DFT results

CrFO (P-3, #147), scheme: MBD-FI, parts: layers | HSE06+TS (on r2SCAN+U+rVV10's structures, with its gain from restacking) | E_exf (HSE06+TS) 31.4 meV Å⁻²